{"formula": "gamma-tellurium(IV) oxide", "sg": "P2₁2₁2₁", "case": "Te interstitial, at the chemical potential limit most favorable to the defect", "xc": "r2SCAN with HSE06 band edges", "formation energy at the VBM for charge state -2 [eV]": 9.25}
{"formula": "Y2Al3Si4", "sg": "Cmce", "xc": "r²SCAN", "avg. Bader vol. (Y) [Å^3]": 15.4, "avg. Bader vol. (Al) [Å^3]": 8.3, "avg. Bader vol. (Si) [Å^3]": 27.0}
{"formula": "wurtzite-stannite Ag₂HgSnSe₄", "case": "Hg vacancy", "xc": "r2SCAN+rVV10 with HSE06 band edges", "trap level Et − Ev (0/-1) [eV]": 0.17, "trap depth Ec − Et (0/-1) [eV]": 0.26, "trap level Et − Ev (-1/-2) [eV]": 0.21, "trap depth Ec − Et (-1/-2) [eV]": 0.22}
{"formula": "Pr₃Tl₅", "sg": "Cmcm", "xc": "r²SCAN", "elastic constant C44 [GPa]": 20.4, "elastic constant C55 [GPa]": 26.3, "elastic constant C66 [GPa]": 24.4}
{"formula": "a-La₀.₈Si₀.₂O₀.₉₇N₀.₄₂/4H-SiC stack", "xc": "r2SCAN with hybrid band edges", "remark": "a learned potential made the glass", "hole barrier height [eV]": 0.292}
{"formula": "Sc₄Ru₃Al", "sg": "R3̄m", "case": "(0001) facet, outermost layer Al, subsurface Sc and, on the other side, outermost layer Sc, subsurface Ru", "xc": "r²SCAN", "mean specific surface energy [J m⁻²]": 1.81, "average isotropic surface stress (positive = tensile) [N/m]": 1.3}
{"formula": "Al2SeS", "sg": "P2/m", "xc": "QSGW", "calculated direct band gap [eV]": 3.243}
{"formula": "Cs₂CaCe₂S₆", "sg": "C2/m", "xc": "r2SCAN+rVV10", "calculated band gap Eg [eV]": 1.51}
{"formula": "Y₂CoGe", "sg": "Amm2", "xc": "r²SCAN", "ε″ (interband, 3 eV)": 9.3, "ε″ (interband, 5 eV)": 7.9}
{"formula": "SbTe2", "sg": "P-3m1", "xc": "r2SCAN+rVV10", "cell volume per atom [Å3/atom]": 31.8}
{"formula": "Sr₂PtGe₃", "sg": "Fmmm", "case": "Pt 4f core level, reference: platinum, in space group 225", "xc": "r²SCAN", "binding energy EB (EF = 0) [eV]": 71.53, "core-level shift [eV]": 0.46, "initial-state core-level shift [eV]": -0.28, "final-state part of the XPS binding energy shift [eV]": 0.73}
{"formula": "TlCuUSe4", "sg": "P21/m", "xc": "r2SCAN+rVV10", "maximum integrated spin magnetization within an atomic sphere [μ_B]": 1.70}